Simulation summary

## Zn2TiO4 (Fd-3m), electrons
r²SCAN + SOC results
highest power factor over relaxation time (300 K): 33 ×10¹⁰ W/(m K² s)
highest power factor over relaxation time (600 K): 38 ×10¹⁰ W/(m K² s)
highest power factor over relaxation time (900 K): 37 ×10¹⁰ W/(m K² s)

## CdAg2SiS4 (I-42m), conduction electrons
r²SCAN + SOC results
highest power factor over relaxation time (300 K): 1.9 ×10¹⁰ W/(m K² s)
highest power factor over relaxation time (600 K): 5.2 ×10¹⁰ W/(m K² s)
highest power factor over relaxation time (900 K): 9.2 ×10¹⁰ W/(m K² s)

## PdBi2CaO6 (R3), conduction electrons
HSE06 + SOC results
highest power factor over relaxation time (300 K): 11 ×10¹⁰ W/(m K² s)
highest power factor over relaxation time (600 K): 26 ×10¹⁰ W/(m K² s)
highest power factor over relaxation time (900 K): 35 ×10¹⁰ W/(m K² s)

## AgSr3SbO6 (R-3c), p-type transport
r²SCAN + SOC results
remark: The holes are so heavy that they may hop rather than move in bands, which the calculation assumes
highest power factor over relaxation time (300 K): 12 ×10¹⁰ W/(m K² s)
highest power factor over relaxation time (600 K): 13 ×10¹⁰ W/(m K² s)
highest power factor over relaxation time (900 K): 12 ×10¹⁰ W/(m K² s)

## ZnCd3Te4 (I-42m), p-type transport
r²SCAN + SOC results
highest power factor over relaxation time (300 K): 5.7 ×10¹⁰ W/(m K² s)
highest power factor over relaxation time (600 K): 16 ×10¹⁰ W/(m K² s)
highest power factor over relaxation time (900 K): 31 ×10¹⁰ W/(m K² s)

## OsSc4Cl4 (C2/c), p-type transport
r²SCAN + SOC results
remark: The undoped crystal's own electrons and holes change the coefficient by 10 μV/K or more up to 10¹⁸ per cm³ at 600 K and up to 10²⁰ at 900 K, and the second set's often at heavier doping and lower temperature too. Those values hang on the gap, and on giving electrons and holes the same relaxation time. r2SCAN usually makes a gap too narrow. HSE06 gives these bands a gap of 1.30 eV
highest power factor over relaxation time (300 K): 8.3 ×10¹⁰ W/(m K² s)
highest power factor over relaxation time (600 K): 14 ×10¹⁰ W/(m K² s)
highest power factor over relaxation time (900 K): 18 ×10¹⁰ W/(m K² s)

## V2Ba3S8 (R-3m), conduction electrons
HSE06 + SOC results
highest power factor over relaxation time (300 K): 14 ×10¹⁰ W/(m K² s)
highest power factor over relaxation time (600 K): 17 ×10¹⁰ W/(m K² s)
highest power factor over relaxation time (900 K): 17 ×10¹⁰ W/(m K² s)

## BeZnSe2 (P-4m2), conduction electrons
HSE06 + SOC results
highest power factor over relaxation time (with a coefficient of at least 100 microvolt per K, 300 K): 10 ×10¹⁰ W/(m K² s)
highest power factor over relaxation time (with a coefficient of at least 100 microvolt per K, 600 K): 30 ×10¹⁰ W/(m K² s)

## Hg2MgS3 (Cmc21), p-type transport
HSE06 + SOC results
highest power factor over relaxation time (with a coefficient of at least 100 microvolt per K, 300 K): 10 ×10¹⁰ W/(m K² s)

## Ca2SrO3 (P-3m1), p-type transport
r²SCAN + SOC results
highest power factor over relaxation time (300 K): 20 ×10¹⁰ W/(m K² s)
highest power factor over relaxation time (600 K): 53 ×10¹⁰ W/(m K² s)
highest power factor over relaxation time (900 K): 77 ×10¹⁰ W/(m K² s)